Simulation summary

In2SiSe4 (I222)
functional: r2SCAN+rVV10
static permittivity that screens a point charge: 18.3